Calculated properties

[r²SCAN] Y2ScRhAl3Si2 (space group Amm2): real part of the dielectric constant at a wavelength of 633 nm = 10, ε2 at 633 nm = 21
[r2SCAN and HSE06] Gd3NbO7 (space group Pnma, no. 62): static relative permittivity = 26
[r²SCAN] CsKPdCl4 (space group Pmmm, no. 47), -1.5% isotropic strain within the (001) plane: calculated band-gap energy = 1.9 eV
[a hydrogen-like model (on r2SCAN+rVV10's band mass)] ZnIn2SnN4 (space group Pmn21, no. 31), O substituting for N (O(N)) (remark: a hydrogen-like estimate): deepest defect level measured from the nearest band edge = 0.01 eV, depth of the impurity donor level below the bottom of the conduction band = 0.01 eV